Q: What does rVV10 give for a 2D sheet of TeAsCl (space group P3m1) (number of layers: 2)?
A: The cleavage energy E_cl is 0.7 J/m^2.